Calculations on tetragonal AgCd2AlS4 (I-42m, no. 121) with r2SCAN yield a lattice vibrational entropy at 50 K of 47.2 J/(mol K), a lattice vibrational entropy at 100 K of 107.2 J/(mol K), a lattice vibrational entropy at 200 K of 202.4 J/(mol K), a lattice vibrational entropy at 298 K of 271.2 J/(mol K), a lattice vibrational entropy at 600 K of 403.2 J/(mol K) and a lattice vibrational entropy at 1000 K of 503.2 J/(mol K).
Calculations on monoclinic YNiAu (C2/m, no. 12) with r2SCAN yield a ΔE_hull of 65 meV atom⁻¹, a cohesive energy Ec of 4.68 eV atom⁻¹, a DOS at EF of 0.68 per eV per atom, a bare electronic specific heat coefficient γ of 4.83 mJ/(mol K²), a ρ_calc of 10.2 g cm⁻³ and a formation energy per atom including spin-orbit coupling of -0.635 eV atom⁻¹.
Calculations on tetragonal LaAu5In (I-4m2, no. 119) with r2SCAN yield a ΔE_hull of 0.0 meV atom⁻¹, a cohesive energy Ec of 3.92 eV atom⁻¹, a DOS at EF of 0.44 per eV per atom, a bare electronic specific heat coefficient γ of 7.35 mJ/(mol K²), a ρ_calc of 14.28 g cm⁻³ and a formation energy per atom including spin-orbit coupling of -0.578 eV atom⁻¹.
Calculations on TiRhAuZn (P4mm) with r2SCAN yield a ΔE_hull of 85 meV atom⁻¹, a cohesive energy Ec of 4.30 eV atom⁻¹, a DOS at EF of 0.59 per eV per atom, a bare electronic specific heat coefficient γ of 5.52 mJ/(mol K²), a ρ_calc of 11.31 g cm⁻³ and a formation energy per atom including spin-orbit coupling of -0.550 eV atom⁻¹.
Calculations on Pd4Al3In5 (P-43m) with r2SCAN yield an average linear thermal expansion coefficient at 300 K of 12.51 ppm/K, a macroscopic Grüneisen parameter at 300 K of 1.893, an isobaric heat capacity Cp at T = 300 K of 295.9 J/(mol K) and a S at 298.15 K of 457.4 J/(mol K).
Calculations on monoclinic sodium carbodiimide (Na2CN2) (C2/m, no. 12) with r2SCAN yield a heat capacity at 50 K and constant volume of 14.5 J/(mol K), a heat capacity at 100 K and constant volume of 48.5 J/(mol K), a heat capacity at 200 K and constant volume of 79.5 J/(mol K), a heat capacity at 298 K and constant volume of 92.0 J/(mol K), a heat capacity at 600 K and constant volume of 108.5 J/(mol K) and a heat capacity at 1000 K and constant volume of 116.5 J/(mol K).
With r2SCAN, we obtain for tetragonal Zr2Pd2CuAuIn2 (P-4m2, no. 115) a ΔE_hull of 32 meV atom⁻¹, a cohesive energy Ec of 4.55 eV atom⁻¹, a DOS at EF of 0.39 per eV per atom, a bare electronic specific heat coefficient γ of 7.36 mJ/(mol K²), a ρ_calc of 10.29 g cm⁻³ and a formation energy per atom including spin-orbit coupling of -0.589 eV atom⁻¹.
With r2SCAN, we obtain for W2O3(PO4)2 (Pnma) a lattice vibrational entropy at 50 K of 20 J/(mol K), a lattice vibrational entropy at 100 K of 66 J/(mol K), a lattice vibrational entropy at 200 K of 165 J/(mol K), a lattice vibrational entropy at 298 K of 252 J/(mol K), a lattice vibrational entropy at 600 K of 452 J/(mol K) and a lattice vibrational entropy at 1000 K of 626 J/(mol K).
With r²SCAN+rVV10, we obtain for monoclinic Sr3Ca2LaTe6 (C2/m, no. 12) a ΔE_hull of 28 meV atom⁻¹, a cohesive energy Ec of 4.40 eV atom⁻¹, a DOS at EF of 0.23 per eV per atom, a bare electronic specific heat coefficient γ of 6.6 mJ/(mol K²), a ρ_calc of 4.99 g cm⁻³ and a formation energy per atom including spin-orbit coupling of -1.933 eV atom⁻¹.
Calculations on rhombohedral Mg3Pd2In2 (R-3m, no. 166) with r2SCAN yield a ΔE_hull of 0.0 meV atom⁻¹, a cohesive energy Ec of 3.09 eV atom⁻¹, a DOS at EF of 0.26 per eV per atom, a bare electronic specific heat coefficient γ of 4.34 mJ/(mol K²) and a ρ_calc of 6.37 g cm⁻³.
Calculations on orthorhombic AgS (Cmcm, no. 63) with r2SCAN yield a ΔE_hull of 37 meV atom⁻¹, a cohesive energy Ec of 2.98 eV atom⁻¹, a DOS at EF of 0.31 per eV per atom, a bare electronic specific heat coefficient γ of 1.48 mJ/(mol K²) and a ρ_calc of 5.29 g cm⁻³.
With r²SCAN+U, we obtain for α-NaMnO2 (C2/m) a lattice vibrational entropy at 50 K of 2.4 J/(mol K), a lattice vibrational entropy at 100 K of 14.8 J/(mol K), a lattice vibrational entropy at 200 K of 47.2 J/(mol K), a lattice vibrational entropy at 298 K of 75.6 J/(mol K), a lattice vibrational entropy at 600 K of 136.8 J/(mol K) and a lattice vibrational entropy at 1000 K of 185.6 J/(mol K).
With r2SCAN, we obtain for orthorhombic Pd5Pt6Al (Immm, no. 71) a ΔE_hull of 8 meV atom⁻¹, a cohesive energy Ec of 5.11 eV atom⁻¹, a DOS at EF of 1.22 per eV per atom, a bare electronic specific heat coefficient γ of 34.6 mJ/(mol K²), a ρ_calc of 16.04 g cm⁻³ and a formation energy per atom including spin-orbit coupling of -0.259 eV atom⁻¹.
With r²SCAN, harmonic, at constant volume, we obtain for hexagonal RhSn (P-62m, no. 189) a Cv (r2SCAN, harmonic, T = 298 K) of 47.6 J/(mol K).
Calculations on monoclinic WNi2Ir2 (C2/m, no. 12) with r2SCAN yield a ΔE_hull of 105 meV atom⁻¹, a cohesive energy Ec of 6.44 eV atom⁻¹, a DOS at EF of 1.10 per eV per atom, a bare electronic specific heat coefficient γ of 12.90 mJ/(mol K²), a ρ_calc of 17.4 g cm⁻³ and a formation energy per atom including spin-orbit coupling of -0.138 eV atom⁻¹.
Calculations on hexagonal La3Mg2Ag3 (P63/mcm, no. 193) with r2SCAN yield a ΔE_hull of 29 meV atom⁻¹, a cohesive energy Ec of 3.22 eV atom⁻¹, a DOS at EF of 0.81 per eV per atom, a bare electronic specific heat coefficient γ of 15.20 mJ/(mol K²) and a ρ_calc of 6.16 g cm⁻³.
With r²SCAN+rVV10, we obtain for cubic TlAg3MnSe4 (P-43m, no. 215) a ΔE_hull of 126 meV atom⁻¹, a cohesive energy Ec of 3.15 eV atom⁻¹, a DOS at EF of 0.42 per eV per atom, a bare electronic specific heat coefficient γ of 9.00 mJ/(mol K²), a ρ_calc of 6.14 g cm⁻³ and a formation energy per atom including spin-orbit coupling of -0.231 eV atom⁻¹.
With r²SCAN, harmonic, we obtain for tetragonal Y2MgGe2 (P4/mbm, no. 127) an upper-to-lower edge frequency ratio of the lowest phonon band gap (r2SCAN, 1 if no gap) of 1.05, a vibrational zero-point energy at the r²SCAN level of 30.0 meV atom⁻¹ and an entropy of lattice vibrations at 298 K at the r2SCAN level of 165.5 J/(mol K).
Calculations on monoclinic PbV6O11 (C2/m, no. 12) with r²SCAN+U yield a ΔE_hull of 10 meV atom⁻¹, a DOS at EF of 0.07 per eV per atom, a bare electronic specific heat coefficient γ of 3.1 mJ/(mol K²), a ρ_calc of 5.91 g cm⁻³ and a formation energy per atom including spin-orbit coupling of -2.367 eV atom⁻¹.
Calculations on tetragonal LaHfPt (P4/nmm, no. 129) with r2SCAN yield a ΔE_hull of 0.0 meV atom⁻¹, a cohesive energy Ec of 6.25 eV atom⁻¹, a DOS at EF of 0.75 per eV per atom, a bare electronic specific heat coefficient γ of 5.31 mJ/(mol K²), a ρ_calc of 11.16 g cm⁻³ and a formation energy per atom including spin-orbit coupling of -0.934 eV atom⁻¹.
Calculations on monoclinic Ta2Pd3Pt2 (C2/m, no. 12) with r2SCAN yield a ΔE_hull of 9 meV atom⁻¹, a cohesive energy Ec of 6.28 eV atom⁻¹, a DOS at EF of 0.45 per eV per atom, a bare electronic specific heat coefficient γ of 7.49 mJ/(mol K²), a ρ_calc of 16.4 g cm⁻³ and a formation energy per atom including spin-orbit coupling of -0.624 eV atom⁻¹.
Calculations on hexagonal Ba2Zn6Ga3 (P-62m, no. 189) with r2SCAN yield a ΔE_hull of 102 meV atom⁻¹, a cohesive energy Ec of 2.21 eV atom⁻¹, a DOS at EF of 0.45 per eV per atom, a bare electronic specific heat coefficient γ of 11.7 mJ/(mol K²) and a ρ_calc of 6.03 g cm⁻³.
With r2SCAN, we obtain for monoclinic Cu2Ga3 (C2/c, no. 15) a ΔE_hull of 58 meV atom⁻¹, a cohesive energy Ec of 3.31 eV atom⁻¹, a DOS at EF of 0.30 per eV per atom, a bare electronic specific heat coefficient γ of 3.55 mJ/(mol K²) and a ρ_calc of 7.48 g cm⁻³.
Calculations on the (001) face of orthorhombic moly disilicide (MoSi2) (Pnma, no. 62) (4.2 Å film) with PBEsol+DMFT yield a γel of 3.111 mJ/(mol K²).
Calculations on Fe3Pt4Zn (Pmmm) with r2SCAN yield a ΔE_hull of 35 meV atom⁻¹, a cohesive energy Ec of 5.15 eV atom⁻¹, a DOS at EF of 0.46 per eV per atom, a bare electronic specific heat coefficient γ of 8.72 mJ/(mol K²), a ρ_calc of 14.99 g cm⁻³ and a formation energy per atom including spin-orbit coupling of -0.362 eV atom⁻¹.
With r2SCAN, we obtain for Ti3VPd12 (P4/mmm) a ΔE_hull of 0.0 meV atom⁻¹, a cohesive energy Ec of 4.81 eV atom⁻¹, a DOS at EF of 0.20 per eV per atom, a bare electronic specific heat coefficient γ of 7.5 mJ/(mol K²) and a ρ_calc of 10.36 g cm⁻³.
With r2SCAN, we obtain for orthorhombic ordered Mg0.5Cd0.5PuO4 (Cmmm, no. 65) a lattice vibrational entropy at 50 K of 10.8 J/(mol K), a lattice vibrational entropy at 100 K of 35.4 J/(mol K), a lattice vibrational entropy at 200 K of 88.8 J/(mol K), a lattice vibrational entropy at 298 K of 132.6 J/(mol K), a lattice vibrational entropy at 600 K of 225.6 J/(mol K) and a lattice vibrational entropy at 1000 K of 298.8 J/(mol K).
With r2SCAN, we obtain for orthorhombic TaZn5 (Cmmm, no. 65) a ΔE_hull of 60 meV atom⁻¹, a cohesive energy Ec of 2.57 eV atom⁻¹, a DOS at EF of 0.30 per eV per atom, a bare electronic specific heat coefficient γ of 4.26 mJ/(mol K²), a ρ_calc of 9.65 g cm⁻³ and a formation energy per atom including spin-orbit coupling of -0.019 eV atom⁻¹.
With r2SCAN, we obtain for orthorhombic Sr3Ni4P4 (Immm, no. 71) a ΔE_hull of 79 meV atom⁻¹, a cohesive energy Ec of 4.28 eV atom⁻¹, a DOS at EF of 0.57 per eV per atom, a bare electronic specific heat coefficient γ of 14.9 mJ/(mol K²) and a ρ_calc of 5.36 g cm⁻³.
Calculations on PdAl (P213) with r2SCAN yield a heat capacity at 50 K and constant volume of 10.0 J/(mol K), a heat capacity at 100 K and constant volume of 26.4 J/(mol K), a heat capacity at 200 K and constant volume of 41.0 J/(mol K), a heat capacity at 298 K and constant volume of 45.4 J/(mol K), a heat capacity at 600 K and constant volume of 48.8 J/(mol K) and a heat capacity at 1000 K and constant volume of 49.4 J/(mol K).
With r2SCAN, we obtain for orthorhombic FeNiCu (Imm2, no. 44) a ΔE_hull of 69 meV atom⁻¹, a cohesive energy Ec of 4.40 eV atom⁻¹, a DOS at EF of 0.48 per eV per atom, a bare electronic specific heat coefficient γ of 3.42 mJ/(mol K²) and a ρ_calc of 8.74 g cm⁻³.
With r2SCAN, we obtain for Ta3Rh (P4/mmm) a ΔE_hull of 75 meV atom⁻¹, a cohesive energy Ec of 7.62 eV atom⁻¹, a DOS at EF of 0.73 per eV per atom, a bare electronic specific heat coefficient γ of 6.92 mJ/(mol K²), a ρ_calc of 15.87 g cm⁻³ and a formation energy per atom including spin-orbit coupling of -0.295 eV atom⁻¹.